{"compound": "DyPt2Ge2", "space_group": "P4/nmm", "method": "r2SCAN meta-GGA", "remark": "In frozen waves, with the same functional and other k-points, the mode nearest to the one at 153 cm⁻¹ lies at 163, so that frequency is doubtful", "axial strain εa (%) at a volume strain of 1%": 0.43, "% change in c per 1% change in cell volume": 0.14}
{"compound": "Ti2GaN", "space_group": "P6_3/mmc", "system": "T = 600 K", "method": "r2SCAN meta-GGA", "median free path ℓ of the phonons that carry heat [nm]": 15, "median heat-carrier speed [km/s]": 3.6, "median phonon scattering time for heat-carrying modes [ps]": 4.4}
{"compound": "CdZn2Te3", "space_group": "Cc", "system": "nitrogen-on-tellurium substitution, Wyck. 4a, frac. coords. 0.11 0.42 0.37, most defect-favoring growth limit", "method": "r2SCAN+rVV10 with HSE06 band edges", "formation energy E_f of the defect with charge 0 for a Fermi level at the top of the valence band [eV]": 2.95, "formation energy E_f of the defect with charge -1 for a Fermi level at the top of the valence band [eV]": 3.01}
{"compound": "MgTiCo4", "space_group": "F-43m", "method": "r2SCAN meta-GGA", "on-site magnetic moment m_Mg [μ_B]": -0.07, "on-site magnetic moment m_Ti [μ_B]": -0.82, "on-site magnetic moment m_Co [μ_B]": 1.71}
{"compound": "NiCrO4", "space_group": "Cmcm", "method": "r2SCAN+U", "max. phonon frequency [1/cm]": 1020, "frequency of the highest longitudinal optical (LO) mode at the Γ point [1/cm]": 1020, "average phonon frequency [1/cm]": 419, "Debye temperature from the mean lattice vibrational frequency [K]": 805, "widest gap in the phonon density of states [1/cm]": 302, "zero-point vibrational energy [meV per atom]": 78.0}
{"compound": "LaCmAu2", "space_group": "C2/m", "method": "r2SCAN meta-GGA", "maximum local magnetic moment [μ_B]": 6.92, "μ0M [T]": 0.00, "absolute spin polarisation at the Fermi level [%]": 0.00, "energetic preference for ferromagnetism over the lowest-lying alternative ordering [meV per magnetic atom]": -26}
{"compound": "K2Li3AgV2O8", "space_group": "P-4", "method": "HSE06 hybrid DFT", "volume [A^3/atom]": 13.4}
{"compound": "KGaGeO4", "space_group": "I-4", "system": "ordered I-4 structure with 33% unlike-atom pairs", "method": "CAM-B3LYP", "computed energy gap [eV]": 7.16}
{"compound": "Ca2Au4InAl3", "space_group": "P-4m2", "method": "r2SCAN meta-GGA", "density of states at the Fermi energy including spin-orbit interaction [per eV per atom]": 0.38}
{"compound": "C7H8N4S", "space_group": "P2_1", "method": "r2SCAN+rVV10", "energy above hull (E_hull) [meV per atom]": 191, "cohesive energy of the solid [eV atom⁻¹]": 4.77, "theoretical density [g/cc]": 1.52}
{"compound": "Ag2Ga2TeSe3", "space_group": "C2", "method": "r2SCAN+SOC", "remark": "The undoped crystal's own electrons and holes change the coefficient by 10 μV/K or more up to 10¹⁸ per cm³ at 900 K, and the second set's often at heavier doping and lower temperature too. Those values hang on the gap, and on giving electrons and holes the same relaxation time. r2SCAN usually makes a gap too narrow. HSE06 gives these bands a gap of 1.29 eV", "intrinsic carrier density at 600 K [cm⁻³]": 5.6e+15, "intrinsic carrier density at 900 K [cm⁻³]": 1.7e+17}
{"compound": "BaAl2C2", "space_group": "P-3m1", "method": "the RPA on the bulk modulus (on r2SCAN's orbitals)", "bulk modulus K calculated within the RPA [GPa]": 108}